We ran PET-MAD-S 1.6 (machine-learned potential) on ordered In0.5Al0.25Ga0.25P0.5Sb0.5 (Cm, #8) (-2.4% biaxial strain in the (010) plane) and found that its lowest optical phonon at the zone centre (negative if imaginary) is 43.23 cm⁻¹.
We ran PBEsol on KRbIn2As2O (Cm, #8) (+0.75% shear strain between [010] and [100]) and found that its lowest optical phonon at the zone centre (negative if imaginary) is 64.92 cm⁻¹.
We ran PET-OMat-S (machine-learned potential) on Hf2ZrInC (P4/mmm) (on the lattice of Hf2TiInC) and found that its lowest optical phonon at the zone centre (negative if imaginary) is 128.8 cm⁻¹.
We ran r2SCAN on BeCdSe2 (I-42d, #122) and found that its lowest optical phonon at the zone centre (negative if imaginary) is 61.21 cm⁻¹, its mean lattice thermal conductivity at 300 K is 7.114 W/(m K), its lattice thermal conductivity across the c axis at 300 K is 7.471 W/(m K), its lattice thermal conductivity along the c axis at 300 K is 6.401 W/(m K) and its mean lattice thermal conductivity at 300 K with a single isotope of each element is 7.332 W/(m K).
When W8Al3B (P422, #89) is calculated with HSE06, the lowest optical phonon at the zone centre (negative if imaginary) is 82.81 cm⁻¹.
We ran HSE06 on Ga2Al2As3Sb (Cmm2) (+3% uniaxial strain along [010], other dimensions held) and found that its lowest optical phonon at the zone centre (negative if imaginary) is 75.62 cm⁻¹.
We ran PBEsol on ordered Ba0.5Ca0.5AgSn (Imm2, #44) (-2.25% biaxial strain in the (100) plane, other dimensions held) and found that its lowest optical phonon at the zone centre (negative if imaginary) is 55.95 cm⁻¹.
We ran PBE0 on ordered Mg0.4Zn0.6S0.2Se0.8 (R3m, #160) and found that its lowest optical phonon at the zone centre (negative if imaginary) is 37.51 cm⁻¹.
We ran r2SCAN on ordered Sn0.2Ge0.8 (Imma, #74) (-1.2% biaxial strain in the (100) plane) and found that its lowest optical phonon at the zone centre (negative if imaginary) is 51.01 cm⁻¹.
When TiNiCuSi2 (I-4m2) (on the lattice of ZrNiCuSi2) is calculated with SevenNet-0 (machine-learned potential), the lowest optical phonon at the zone centre (negative if imaginary) is 69.29 cm⁻¹.
We ran r2SCAN on MgCd3S3Se (P3m1) (-2.4% biaxial strain in the (0001) plane) and found that its lowest optical phonon at the zone centre (negative if imaginary) is 30.16 cm⁻¹, its mean electronic relative permittivity is 5.167 and its long-wavelength refractive index (mean over directions) is 2.273.
We ran r2SCAN on RbKAuAs (Ama2, #40) (at 3 GPa) and found that its lowest optical phonon at the zone centre (negative if imaginary) is 47.89 cm⁻¹.
We ran PET-OMAD-S (machine-learned potential) on Zn2Y2Cu2As3P (Cm) (-2% biaxial strain in the (001) plane) and found that its lowest optical phonon at the zone centre (negative if imaginary) is 58.72 cm⁻¹.
We ran PET-OMAD-S (machine-learned potential) on CaZn3Se3Te (R3m, #160) and found that its lowest optical phonon at the zone centre (negative if imaginary) is 14.31 cm⁻¹.
When Ca4ZnO5 (I4, #79) is calculated with PBEsol, the lowest optical phonon at the zone centre (negative if imaginary) is 101.8 cm⁻¹.